Computed values

Calculations on a $\mathrm{N_{P}}$ center in gamma-MnP$_4$ (Wyck. 4a, frac. coords. 0.29 0.06 0.52, most defect-favoring growth limit) with r2SCAN with HSE06 band edges yield a formation energy with Fermi level in mid gap of 2.13 eV.
With r2SCAN with HSE06 band edges, we obtain for a $\mathrm{Vac_{B}}$ center in α-NdB$_3$O$_6$ (Wyckoff position 4e (0, 0.78, 0.25), at the chemical potential limit most favorable to the defect) a formation energy with Fermi level in mid gap of 0.81 eV.
Calculations on a $\mathrm{Vac_{Cd}}$ center in Ga$_2$Zn$_3$CdAg$_2$S$_8$ in #1 (in the growth limit that most favours this defect) with r2SCAN with HSE06 band edges (remark: further charges may be stable) yield a formation energy with Fermi level in mid gap of 1.21 eV.
Calculations on a $\mathrm{S_{i}}$ center in enargite-type Cu$_3$PS$_4$ (in the growth limit that most favours this defect) with r2SCAN with HSE06 band edges (remark: further charges may be stable) yield a formation energy with Fermi level in mid gap of 2.60 eV.
With r2SCAN with HSE06 band edges, we obtain for a $\mathrm{Si_{Sb}}$ center in ScBa$_2$SbO$_6$ in #225 (in the growth limit that most favours this defect) (remark: further charges may be stable) a formation energy with Fermi level in mid gap of 1.62 eV.
With r2SCAN with HSE06 band edges, we obtain for O vacancy in Ba3Ga2O6 in I4/mmm (site 8g at 0 0.5 0.09, in the growth that favours it most) (remark: further charges may be stable; The perfect crystal gains by a distortion that a defect or a carrier set off in another calculation, so it is probably unstable at 0 K, and these numbers are for the undistorted form; Its formation energy is below zero at every Fermi level, so either the crystal takes up this defect in bulk, or a competing phase that would limit it isn't listed) a formation energy with Fermi level in mid gap of -2.51 eV.
With r2SCAN with HSE06 band edges, we obtain for a $\mathrm{Vac_{S}}$ center in Ga$_4$CdP$_4$S in #160 (in the growth limit that most favours this defect) (remark: further charges may be stable) a formation energy with Fermi level in mid gap of 0.79 eV.
Calculations on a $\mathrm{S_{Se}}$ center in ordered CdSe$_{0.5}$S$_{0.5}$ in #115 (in the growth limit that most favours this defect) with r2SCAN+rVV10 with HSE06 band edges yield a formation energy with Fermi level in mid gap of -0.04 eV.
Calculations on a $\mathrm{H_{i}}$ center in M'-TaLuO$_4$ in #13 (in the growth limit that most favours this defect) with r2SCAN with HSE06 band edges yield a formation energy with Fermi level in mid gap of 0.92 eV.
Calculations on a $\mathrm{Cl_{O}}$ center in KZrHP$_2$O$_8$ in #13 (Wyckoff position 4g (0.25, 0.29, 0.21), chemical potential limit giving the lowest defect formation energy) with r2SCAN with HSE06 band edges yield a formation energy with Fermi level in mid gap of 1.37 eV.
With r2SCAN+rVV10 with HSE06 band edges, we obtain for a $\mathrm{Vac_{Y}}$ center in Y$_2$Te$_3$ (yttrium telluride) in #166 (in the growth limit that most favours this defect) (remark: further charges may be stable) a formation energy with Fermi level in mid gap of 2.00 eV.
Calculations on K on Ba's site in BaZn(BO3)F in P-6 (in the growth that favours it most) with r2SCAN with HSE06 band edges (remark: further charges may be stable) yield a formation energy with Fermi level in mid gap of 0.04 eV.